{"formula": "rhombohedral BaAgAuIn", "sg": "R3m", "xc": "DFT-r2SCAN", "interband ε2 (0.5 eV)": 60, "interband ε2 (0.75 eV)": 35, "interband ε2 (1 eV)": 20, "interband ε2 (1.25 eV)": 19, "interband ε2 (1.5 eV)": 13, "interband ε2 (2 eV)": 7.2}
{"formula": "orthorhombic MgRh2P", "sg": "Cmcm", "xc": "DFT-r2SCAN", "interband ε2 (3 eV)": 11, "interband ε2 (5 eV)": 7.9}
{"formula": "hexagonal TaV", "sg": "P63/mmc", "xc": "DFT-r2SCAN", "interband ε2 (0.5 eV)": 60, "interband ε2 (0.75 eV)": 48, "interband ε2 (1 eV)": 51, "interband ε2 (1.25 eV)": 49, "interband ε2 (1.5 eV)": 44, "interband ε2 (2 eV)": 37}
{"formula": "cubic WFe4Al", "sg": "F-43m", "xc": "DFT-r2SCAN", "interband ε2 (3 eV)": 20, "interband ε2 (5 eV)": 11}
{"formula": "CsCl-type TiIr", "xc": "DFT-r2SCAN", "interband ε2 (0.5 eV)": 59, "interband ε2 (0.75 eV)": 34, "interband ε2 (1 eV)": 24, "interband ε2 (1.25 eV)": 18, "interband ε2 (1.5 eV)": 14, "interband ε2 (2 eV)": 17}
{"formula": "tetragonal HfZrTa2Si2", "sg": "I4mm", "xc": "DFT-r2SCAN", "interband ε2 (3 eV)": 14, "interband ε2 (5 eV)": 11}
{"formula": "cubic PdPtZnGa", "sg": "F-43m", "xc": "DFT-r2SCAN", "interband ε2 (0.5 eV)": 44, "interband ε2 (0.75 eV)": 13, "interband ε2 (1 eV)": 5.2, "interband ε2 (1.25 eV)": 3.1, "interband ε2 (1.5 eV)": 2.9, "interband ε2 (2 eV)": 4.7}
{"formula": "Ca2ScS3", "sg": "P-3m1", "xc": "DFT-r2SCAN", "interband ε2 (3 eV)": 0.75, "interband ε2 (5 eV)": 5.7}
{"formula": "tetragonal TaSe4", "sg": "P4/mcc", "xc": "DFT-r2SCAN", "interband ε2 (0.5 eV)": 18, "interband ε2 (0.75 eV)": 4.6, "interband ε2 (1 eV)": 2.2, "interband ε2 (1.25 eV)": 2.2, "interband ε2 (1.5 eV)": 11, "interband ε2 (2 eV)": 11}
{"formula": "tetragonal Pd5ZnSb", "sg": "P4/mmm", "xc": "DFT-r2SCAN", "interband ε2 (0.5 eV)": 15, "interband ε2 (0.75 eV)": 21, "interband ε2 (1 eV)": 31, "interband ε2 (1.25 eV)": 44, "interband ε2 (1.5 eV)": 35, "interband ε2 (2 eV)": 25}
{"formula": "monoclinic Pt2InGa", "sg": "P21/m", "xc": "DFT-r2SCAN", "interband ε2 (0.5 eV)": 33, "interband ε2 (0.75 eV)": 17, "interband ε2 (1 eV)": 18, "interband ε2 (1.25 eV)": 18, "interband ε2 (1.5 eV)": 17, "interband ε2 (2 eV)": 14}
{"formula": "tetragonal CaMgP", "sg": "I4/mmm", "xc": "DFT-r2SCAN", "interband ε2 (3 eV)": 9.6, "interband ε2 (5 eV)": 9.5}
{"formula": "monoclinic TlOsOBr4", "sg": "C2/m", "xc": "r2SCAN+rVV10", "interband ε2 (0.5 eV)": 34, "interband ε2 (0.75 eV)": 12, "interband ε2 (1 eV)": 4.8, "interband ε2 (1.25 eV)": 3.1, "interband ε2 (1.5 eV)": 3.9, "interband ε2 (2 eV)": 2.8}
{"formula": "cubic YScPdCu", "sg": "F-43m", "xc": "DFT-r2SCAN", "interband ε2 (3 eV)": 3.9, "interband ε2 (5 eV)": 7.3}
{"formula": "monoclinic Ca3Hf2ZrP6", "sg": "C2/m", "xc": "DFT-r2SCAN", "interband ε2 (3 eV)": 5.9, "interband ε2 (5 eV)": 9.9}
{"formula": "monoclinic Sr2Pd2Bi", "sg": "C2/c", "xc": "r2SCAN+rVV10", "interband ε2 (3 eV)": 8.9, "interband ε2 (5 eV)": 5.5}